Cu1 P2 Si2 (I41/amd) | DFT-r2SCAN | theoretical density: 3.33 g cm⁻³ | energy above the convex hull of competing phases: 72 meV atom⁻¹ | atomisation energy per atom: 4.16 eV atom⁻¹ | Fermi-level density of states: 0.29 per eV per atom
As1 Ge4 Te5 (C2/m) | r2SCAN+rVV10 | theoretical density: 6.09 g cm⁻³ | atomisation energy per atom: 3.19 eV atom⁻¹ | Fermi-level density of states: 0.11 per eV per atom
As1 Cu1 P1 (P21/c) | DFT-r2SCAN | theoretical density: 5.33 g cm⁻³ | energy above the convex hull of competing phases: 51 meV atom⁻¹ | atomisation energy per atom: 3.43 eV atom⁻¹
Al1 Br6 Cs2 Li1 (Fm-3m) | r2SCAN+rVV10 | theoretical density: 4.38 g cm⁻³ | energy above the convex hull of competing phases: 27 meV atom⁻¹ | atomisation energy per atom: 3.29 eV atom⁻¹